Computed values

Q: What does r2SCAN give for orthorhombic LaPtGe₂ [No. 63]?
A: The avg. on-site spring constant k of La is 88 N/m, the avg. on-site spring constant k of Pt is 163 N/m and the avg. on-site spring constant k of Ge is 126 N/m.

Task: estimate the r2SCAN result for tetragonal KTl₂CeOF₅ [No. 107].
Answer: energy above hull (E_hull) 116 meV atom⁻¹, cohesive energy Ec 4.46 eV per atom, D_calc 5.54 g/cm³ and formation energy per atom including spin-orbit coupling -2.799 eV per atom